r2SCAN+rVV10 predicts that HfNbS₄ [C2/m, No. 12] has a Hf 5d PDOS per atom integrated over occupied states of 2.7, a Nb 4d PDOS per atom integrated over occupied states of 3.9, a S 3p PDOS per atom integrated over occupied states of 4.5 and a DOS-weighted average of E − E_F over occupied S 3p states of -3.64 eV.
DFT-r2SCAN gives Th₃AsN₃ [C2/m, No. 12] a formation energy per atom of -1.9 eV atom⁻¹.
DFT-r2SCAN predicts that HfZr₂N [Cmc2₁, No. 36] has an unscreened plasma energy ħω_pl of 2.5 eV, a ⟨v_F²⟩^(1/2) of 0.27 ×10⁶ m/s, a N(E_F) for both spins of 0.59 per eV per atom, an electron–phonon coupling constant λ of 0.32, an electron–phonon transport coupling constant λ_tr of 0.35 and a median phonon energy weighted by α_tr²F(ω)/ω of 20 meV.
r2SCAN+rVV10 gives Fm-3m Pt(110) on R-3m NaInSe2(10-14) (remark: this method failed a lab check: work of separation) an ideal work of separation (W_sep) of 1.91 J/m2.
r2SCAN + spin-orbit coupling predicts that mobile holes (h⁺) in LiGaW₂O₈ [P2/c, No. 13] (remark: The holes are so heavy that they may hop rather than move in bands, which the calculation assumes) has a largest ratio of power factor to scattering time at room temperature of 17 ×10¹⁰ W/(m K² s) and a largest ratio of power factor to scattering time at 900 K of 19 ×10¹⁰ W/(m K² s).
DFT-r2SCAN gives MnS₂ [Pnnm, No. 58] a CIELAB lightness L* of 73, a CIE 1976 a* coordinate of -4, a CIE b* of -1 and a chroma (C*_ab) of 4.
a dielectric-dependent hybrid + spin-orbit coupling gives the KTaO₃/KTa₀.₅Nb₀.₅O₃ interface on a (001) NdScO₃ substrate a valence band offset E_v(KTaO₃) − E_v(KTa₀.₅Nb₀.₅O₃) of -0.102 eV, a calculated energy gap of KTaO₃ of 3.72 eV and a calculated energy gap of KTa₀.₅Nb₀.₅O₃ of 3.25 eV.
DFT-r2SCAN predicts that SrCaPdSi₃ [Fmmm, No. 69] has a reflectivity at 450 nm of 36 %, a reflectivity at 550 nm of 38 %, a reflectivity at 633 nm of 41 % and a reflectivity at 650 nm of 40 %.
DFT-HSE06 predicts that Ag₂CdZrS₄ [I-42m, No. 121] has an electron effective mass m* of 0.82 mₑ.
PET-OMat-S (machine-learned potential) predicts that Hf₂Ti₂CN₃ [Pmm2, No. 25] has a lowest zone-centre optic mode frequency (negative when imaginary) of 117.7 cm^-1.
the study of doping limits (r2SCAN, against HSE06's band edges) gives AuAsO₄ [C2/c, No. 15] a p-type doping limit above the VBM of 0.46 eV.
r2SCAN+rVV10 gives K2PtCl6-type Rb₂TiCl₆ a frequency of the highest phonon mode of 390 cm^-1, a maximum longitudinal phonon frequency at the Gamma point of 389 cm^-1, a ⟨ω_ph⟩ of 153 cm^-1, a θ_D (from mean phonon frequency) of 293 K, a width of the largest phonon bandgap of 56 cm^-1 and a zero-point energy correction of 28.4 meV/atom.
r2SCAN+U+rVV10 gives Tl₂CoI₄ [P2₁/m, No. 11] an average volume per atom of 39 Å^3/atom.
DFT-r2SCAN gives Ti₄NbRh₅ [P4/mmm, No. 123] a magnetic moment per atom of 0.0 μ_B/atom.
DFT-r2SCAN predicts that Mg5Ga2Al [P63/mmc] has an Al quadrupolar coupling magnitude of 2.95 MHz and a highest Al NQR frequency of 0.884 MHz.
DFT-HSE06 gives ScSbSe [P4/nmm, No. 129] (uniaxial [001] strain of +1.5%) a near-Fermi-level density of states (DOS, window half-width ≈ 0.2 eV) of 0.344 states/eV per atom, an E(ε) − E(0) of 1.474 meV/atom and an applied uniaxial stress (σ > 0 for tension) of 1.413 GPa.
DFT-r2SCAN predicts that calcite-type ScBO₃ has a high-frequency dielectric constant ε_∞ of 3.63, a frequency of the lowest Γ-point optical mode of 188 cm^-1, a highest zone-centre phonon wavenumber with the longitudinal-optical (LO) correction of 1383 cm^-1, a wavenumber of the lowest infrared-active vibration of 188 cm^-1 and a static birefringence Δn(0) of 0.107.
PBEsol+DMFT predicts that Co2PdNi3As3 [Amm2] has a maximum PM-phase persistent d-shell moment of 0.176 μ_B, a max. instantaneous d moment of 1.428 μ_B and a QP mass enhancement of 1.381.
DFT-r2SCAN gives Mg₂Ni₂Ga₃ [C2/m, No. 12] an average volume per atom of 15 Å^3/atom.
HSEsol predicts that a Ca atom occupying a Ba lattice site (next to 3 Ba, 12 Mg and 1 Sr) in Ba₃SrMg₈ [P3m1, No. 156] (1 in every 9 substituted) has a near-Fermi-level density of states (DOS, window half-width ≈ 0.4 eV) of 0.657 states/eV per atom.
DFT-HSE06 predicts that Cu₂Ga₂TeS₃ [C2, No. 5] has a calculated electronic band gap of 1.8 eV.
DFT-PBEsol predicts that WPtNi [I4mm] has a resistivity ρ at 300 K of 15 micro-ohm cm.
MACE-MPA-0 (machine-learned potential) predicts that V₂PdCu [P4/mmm, No. 123] has a C44 of 103.3 GPa, a ν_H of 0.311, a polycrystalline longitudinal sound velocity of 5.608 km/s, a polycrystalline transverse sound velocity of 2.938 km/s and a θ_D from elastic constants of 410.6 K.
r2SCAN+rVV10 with HSE06 band edges predicts that a Pb(100)/BaSiF₆(10-10) Schottky contact (remark: this method failed a lab check: a barrier's change between two metals on one substrate) has an electron Schottky barrier of 3.57 eV and a hole Schottky barrier of 6.75 eV.